DFT results

With DFT (r2SCAN), we obtain for WMnP (Pnma, No. 62) a Drude plasma energy ħΩ_p of 2.70 eV, a √⟨v_F²⟩ of 2.95 ×10⁵ m/s, a bulk resistivity × electron mean free path of 21.3 ×10⁻¹⁶ Ω m², a lowest Drude plasma frequency of 2.14 eV, a maximum Drude plasma frequency of 2.95 eV and a resistivity–mean free path product along the best axis of 18.1 ×10⁻¹⁶ Ω m².
With DFT (r2SCAN), we obtain for Ir4ZnAl3 (R-3m, No. 166) a Drude plasma energy ħΩ_p of 5.64 eV, a √⟨v_F²⟩ of 10.9 ×10⁵ m/s, a bulk resistivity × electron mean free path of 17.3 ×10⁻¹⁶ Ω m², a lowest Drude plasma frequency of 5.25 eV, a maximum Drude plasma frequency of 5.82 eV and a resistivity–mean free path product along the best axis of 16.2 ×10⁻¹⁶ Ω m².
Calculations on TiTaCo2Ir2Zn2 (P-4m2, No. 115) with DFT (r2SCAN) yield a Drude plasma energy ħΩ_p of 3.61 eV, a √⟨v_F²⟩ of 4.98 ×10⁵ m/s, a bulk resistivity × electron mean free path of 19.6 ×10⁻¹⁶ Ω m², a lowest Drude plasma frequency of 3.58 eV, a maximum Drude plasma frequency of 3.65 eV and a resistivity–mean free path product along the best axis of 19.6 ×10⁻¹⁶ Ω m².
With DFT (r2SCAN), we obtain for LaTiRh2Al (I-4m2) a Drude plasma energy ħΩ_p of 3.37 eV, a √⟨v_F²⟩ of 3.10 ×10⁵ m/s, a bulk resistivity × electron mean free path of 14.2 ×10⁻¹⁶ Ω m², a lowest Drude plasma frequency of 2.45 eV, a maximum Drude plasma frequency of 3.75 eV and a resistivity–mean free path product along the best axis of 11.9 ×10⁻¹⁶ Ω m².
Calculations on Y4Te3S (R-3m, No. 166) with r2SCAN+rVV10 yield a Drude plasma energy ħΩ_p of 2.69 eV, a √⟨v_F²⟩ of 4.36 ×10⁵ m/s, a bulk resistivity × electron mean free path of 32.2 ×10⁻¹⁶ Ω m², a lowest Drude plasma frequency of 2.01 eV, a maximum Drude plasma frequency of 2.98 eV and a resistivity–mean free path product along the best axis of 27.5 ×10⁻¹⁶ Ω m².
Calculations on TiNi3-type ThPd3 (P63/mmc, No. 194) with DFT (r2SCAN) yield a Drude plasma energy ħΩ_p of 3.03 eV, a √⟨v_F²⟩ of 5.40 ×10⁵ m/s, a bulk resistivity × electron mean free path of 33.9 ×10⁻¹⁶ Ω m², a lowest Drude plasma frequency of 2.96 eV, a maximum Drude plasma frequency of 3.07 eV and a resistivity–mean free path product along the best axis of 33.7 ×10⁻¹⁶ Ω m².
Calculations on Ba2Zn4SnSi3 (P-4m2, No. 115) with DFT (r2SCAN) yield a Drude plasma energy ħΩ_p of 4.48 eV, a √⟨v_F²⟩ of 9.59 ×10⁵ m/s, a bulk resistivity × electron mean free path of 25.8 ×10⁻¹⁶ Ω m², a lowest Drude plasma frequency of 1.14 eV, a maximum Drude plasma frequency of 5.42 eV and a resistivity–mean free path product along the best axis of 17.9 ×10⁻¹⁶ Ω m².
With DFT (r2SCAN), we obtain for Sc2Pt9Bi (P4/mmm, No. 123) a Drude plasma energy ħΩ_p of 2.57 eV, a √⟨v_F²⟩ of 2.88 ×10⁵ m/s, a bulk resistivity × electron mean free path of 23.4 ×10⁻¹⁶ Ω m², a lowest Drude plasma frequency of 2.23 eV, a maximum Drude plasma frequency of 2.73 eV and a resistivity–mean free path product along the best axis of 21.7 ×10⁻¹⁶ Ω m².